Calculated properties

Within r2SCAN+rVV10, Na3Ca2Th3F18 [Im-3m] is found to have a conventional cell volume (104 atoms) of 1429 Å³ and a volume per atom of 13.74 Å³.
In9Sn4S17 [Pbam] was studied in r²SCAN, where its conventional cell volume (Z = 2) equals 1345 Å³.
LuAl2GaN4 [Cmmm] was studied in revTPSS, where its conventional cell volume equals 156.7 Å³, its number of formula units Z equals 2 and its volume per atom equals 9.792 Å³.
Within r²SCAN, CaMoO4 [C2/m] is found to have a conventional cell volume (Z = 8) of 802.6 Å³ and a volume per atom of 16.72 Å³.
InRuO3 [P6322] was studied in r²SCAN, where its conventional cell volume (Z = 2) equals 120.1 Å³.
Cd2ZnCl6 [P-3m1] was studied in PBE+D3(BJ), where its conventional cell volume equals 214.6 Å³, its number of formula units Z equals 1 and its volume per atom equals 23.84 Å³.
Ga2Te5 [I4/m] was studied in r²SCAN, where its conventional cell volume (Z = 2) equals 458.3 Å³ and its volume per atom equals 32.74 Å³.
Tl2SnPbI6 [P4/m] was studied in optB88-vdW, where its conventional cell volume (Z = 1) equals 466.5 Å³.
ordered Hg0.25Cd0.75Se0.5Te0.5 [Cmm2] was studied in LDA, where its conventional cell volume equals 478.5 Å³ and its number of atoms in the cell equals 16.
Within PBE, HfIrPt [P63/mmc] is found to have a conventional cell volume of 101.5 Å³ and a number of atoms in the cell of 6.
MgCu2SiS2TeSe [Cc] was studied in r²SCAN, where its conventional cell volume equals 697.0 Å³ and its number of atoms in the cell equals 32.
Si was studied in r²SCAN, where its conventional cell volume (8 atoms) equals 161.8 Å³.
BaPdBi [P-6m2] was studied in r2SCAN+rVV10, where its conventional cell volume (Z = 1) equals 93.30 Å³.
Os2GeSi2 [Pbcn] was studied in r²SCAN, where its conventional cell volume (40 atoms) equals 578.8 Å³ and its volume per atom equals 14.47 Å³.
Within r²SCAN, Zr6InZn [Pm-3] is found to have a conventional cell volume of 172.6 Å³ and a number of formula units Z of 1.
Within HISS, Hf3InN [Pm-3m] is found to have a conventional cell volume of 88.11 Å³ and a number of formula units Z of 1.
InSbS2 [P4/mmm] was studied in r2SCAN+D3(BJ), where its conventional cell volume (4 atoms) equals 90.91 Å³.
Cd3Hg3Se2Te2S2 [Cm] was studied in r²SCAN, where its conventional cell volume (24 atoms) equals 717.1 Å³ and its volume per atom equals 29.88 Å³.
Sn2Ge5C [Cmm2] was studied in PBEsol+D3, where its conventional cell volume equals 353.0 Å³, its number of formula units Z equals 2 and its volume per atom equals 22.06 Å³.
Within PBE, ordered In0.6Ga0.4P0.8As0.2 [R3m] is found to have a conventional cell volume (hexagonal axes, 30 atoms) of 743.9 Å³.
SnPbGe2 [Cc] was studied in r²SCAN, where its conventional cell volume (32 atoms) equals 966.3 Å³.
V4WAl [Cmmm] was studied in r²SCAN, where its conventional cell volume (12 atoms) equals 168.8 Å³.
Ca3Al3TaSi2O14 [P321] was studied in r²SCAN, where its conventional cell volume (Z = 1) equals 273.5 Å³.
Within PBEsol, Ti2Ag3 [P4/nmm] is found to have a conventional cell volume (Z = 2) of 164.1 Å³ and a volume per atom of 16.41 Å³.
Within PBEsol, Ga2NP [Pmc21] is found to have a conventional cell volume (8 atoms) of 122.6 Å³.
HfCoSi [F-43m] was studied in SevenNet-0 (machine-learned potential), where its conventional cell volume (Z = 4) equals 192.6 Å³.
NiMoH6 [R-3m] was studied in HSE06, where its conventional cell volume (hexagonal axes) equals 134.4 Å³ and its number of formula units Z equals 3.
Within PBE, Ga3SbAs2 [P3m1] is found to have a conventional cell volume of 154.8 Å³ and a number of atoms in the cell of 6.
Within PBE+D3(BJ), Be3MgO4 [I-42m] is found to have a conventional cell volume of 127.0 Å³ and a number of formula units Z of 2.
Within r²SCAN, Bi2MnO6 [P312] is found to have a conventional cell volume (Z = 1) of 119.2 Å³.
Ag4Al [Immm] was studied in BEEF-vdW, where its conventional cell volume (10 atoms) equals 179.0 Å³ and its volume per atom equals 17.90 Å³.
SrMg2Al2N4 [Cm] was studied in HSE06, where its conventional cell volume equals 220.9 Å³ and its number of formula units Z equals 2.